DFT results

1. La2O2(CO3) (Ama2, orthorhombic): PBE calculated least direct gap 3.96 eV
2. LiUTe2 (R-3m, rhombohedral): HSE06 calculated least direct gap 0.62 eV, density 6.83 g/cm³
3. RbH2I2Br (Imm2): HSE06 calculated least direct gap 5.53 eV
4. Na2W3Mo3Se6 (P-6, hexagonal): HSE06 calculated least direct gap 0.66 eV
5. Cs3NaTiO4 (Pnma): HSE06 calculated least direct gap 4.51 eV
6. LiBi2SbO6 (R3, rhombohedral): HSE06 calculated least direct gap 4.62 eV, density 7.86 g/cm³, energy above competing phases 39 meV/atom
7. ZnAl2SiSb4 (I-42m, tetragonal): HSE06+D3 calculated least direct gap 1.58 eV, density 4.83 g/cm³
8. ThCu2P2 (P-3m1, trigonal): HSE06 calculated least direct gap 0.96 eV